DFT results

formula & space group & method & result \\
\hline
YB$_3$O$_6$ & R3, #146 & r2SCAN & unit cell volume (hexagonal axes) 242.7 Å³; number of formula units Z 3; volume per atom 8.090 Å³ \\
ScInO$_3$ & P6$_3$/mmc, #194 & MACE-MPA-0 (machine-learned potential) & unit cell volume (10 atoms) 133.9 Å³ \\